Computed values

Within PBEsol, CsCl-type TaMo is found to have a directionally averaged linear coefficient of thermal expansion (CTE) at 300 K of 5.542 ppm/°C, a thermodynamic Grüneisen parameter γ_th at 300 K of 1.695, an isobaric heat capacity C_p at T = 300 K of 48.26 J/(mol K) and a S(298.15 K) of 63.92 J/(mol K).
Within PBEsol, L21 HfNi2Al is found to have a softest optical mode frequency at q = 0 (negative if unstable) of 116.3 cm⁻¹, a directionally averaged linear coefficient of thermal expansion (CTE) at 300 K of 10.47 ppm/°C, a thermodynamic Grüneisen parameter γ_th at 300 K of 1.889, an isobaric heat capacity C_p at T = 300 K of 96.88 J/(mol K) and a S(298.15 K) of 133.36 J/(mol K).
BaIrSi (P213) was studied in PBEsol, harmonic, where its ω_upper/ω_lower for the first phonon band gap (PBEsol, 1 if none) equals 1.35, its zero-point vibrational energy calculated with PBEsol equals 28.7 meV/atom and its vibrational entropy at 298 K (PBEsol) equals 118.8 J/(mol K).
HfZr2N3 (I4/mmm) was studied in PET-OMAD-S (machine-learned potential), where its softest optical mode frequency at q = 0 (negative if unstable) equals 136.6 cm⁻¹, its directionally averaged linear coefficient of thermal expansion (CTE) at 300 K equals 6.708 ppm/°C, its thermodynamic Grüneisen parameter γ_th at 300 K equals 1.834, its isobaric heat capacity C_p at T = 300 K equals 118.50 J/(mol K) and its S(298.15 K) equals 121.38 J/(mol K).